Simulation summary

BaCaSn3O8 in Cm was studied in DFT (PBEsol), where its unit cell volume (26 atoms) equals 388.3 Å³ and its volume per atom equals 14.94 Å³.

Within GFN1-xTB (tight binding), InGaAl2P4 in R3m is found to have a conventional cell volume (hexagonal axes, 24 atoms) of 545.7 Å³.

Within r2SCAN+rVV10, BiAlS3 in Pm is found to have a volume of the unit cell of 251.4 Å³, a number of formula units Z of 2 and a volume per atom of 25.14 Å³.

Zr5NiZn4 in P4/mmm was studied in MACE-MPA-0 (machine-learned potential), where its unit-cell volume (Z = 1) equals 181.4 Å³ and its volume per atom equals 18.14 Å³.

Within r2SCAN+rVV10, Pb5O4S in Pmmn is found to have a unit cell volume of 429.4 Å³ and a number of formula units Z of 2.

Sc2Te2Se in Cc was studied in PET-OMAD-S (machine-learned potential), where its unit cell volume equals 545.9 Å³, its number of formula units Z equals 4 and its volume per atom equals 27.30 Å³.

Within r2SCAN+U, Mn7SnO12 in Pa-3 is found to have a unit cell volume of 886.4 Å³ and a number of atoms in the cell of 80.

ScGe2SbS5 in P3m1 was studied in DFT-LDA, where its volume of the conventional unit cell equals 180.4 Å³, its number of formula units Z equals 1 and its volume per atom equals 20.04 Å³.